{"compound": "In₁₄GaBi", "space_group": "No. 123", "method": "r2SCAN", "mean atoms-in-molecules (AIM) basin volume for In [Å^3]": 26.2, "mean atoms-in-molecules (AIM) basin volume for Ga [Å^3]": 23.5, "mean atoms-in-molecules (AIM) basin volume for Bi [Å^3]": 31.3}
{"compound": "Sr₂MnPt₃Ga₄", "space_group": "No. 115", "method": "r2SCAN", "mean atoms-in-molecules (AIM) basin volume for Sr [Å^3]": 17.9, "mean atoms-in-molecules (AIM) basin volume for Mn [Å^3]": 15.7, "mean atoms-in-molecules (AIM) basin volume for Pt [Å^3]": 27.1, "mean atoms-in-molecules (AIM) basin volume for Ga [Å^3]": 16.5}